crystal  space group  theory  remark  result
Ru₃WSi₄  R3, #146  HSE06 hybrid DFT  -  unit cell volume (hexagonal axes) 316.7 Å³; number of formula units Z 3
SnInAg₂  P2₁/m, #11  HSE06 hybrid DFT  doubtful: it relaxed to a cell whose proportions differ from the given one's by over 8%  unit cell volume 173.8 Å³; number of formula units Z 2; volume per atom 21.73 Å³
Co₂CrSe₄  C2/m, #12  DFT (PBEsol)  -  unit cell volume 224.1 Å³; number of formula units Z 2; volume per atom 16.01 Å³
Na2SrTiO4  I-42m  r2SCAN meta-GGA  -  unit cell volume (16 atoms) 225.1 Å³
RuFe₃Li₂O₈  Cc, #9  HSE06 hybrid DFT  -  unit cell volume (56 atoms) 573.4 Å³
GaAg₂YSi  Cmcm, #63  MACE-MPA-0 (machine-learned potential)  -  unit cell volume 387.7 Å³; number of atoms in the cell 20
VBeCsS₃  R3m, #160  r2SCAN meta-GGA  -  unit cell volume (hexagonal axes, 18 atoms) 364.9 Å³
HgTe  P63/mmc  DFT (PBEsol)  -  unit cell volume 135.0 Å³; number of atoms in the cell 4